PET-OMat-S (machine-learned potential) run on triclinic Mo8FeW in P-1, No. 2 (remark: not the ground state) finished: unit cell volume = 154.6 Å³, number of formula units Z = 1
HISS run on orthorhombic Ni2TaAl3 in Cmmm, No. 65 finished: conventional cell volume = 161.6 Å³, number of formula units Z = 2
PET-OMat-S (machine-learned potential) run on cubic IrRu3 in Pm-3m, No. 221 finished: cell volume (Z = 1) = 55.84 Å³, volume per atom = 13.96 Å³
r2SCAN run on orthorhombic BeCd3Se2Te2 in Pmm2, No. 25 (remark: doubtful: two programs disagree under PBEsol) finished: unit cell volume = 229.2 Å³, number of formula units Z = 1
LAK run on rhombohedral LiInS2 in R-3m, No. 166 finished: unit cell volume (hexagonal axes, Z = 3) = 232.8 Å³, volume per atom = 19.40 Å³
MACE-MPA-0 (machine-learned potential) run on tetragonal LiZn in P4/mmm, No. 123 finished: conventional cell volume = 29.41 Å³, number of atoms in the cell = 2
PBEsol run on monoclinic ZrPbTeSe6 in Cm, No. 8 finished: unit cell volume (Z = 2) = 459.1 Å³
r2SCAN run on tetragonal Co2Pd3Zn4 in P4/nmm, No. 129 finished: unit-cell volume (18 atoms) = 238.9 Å³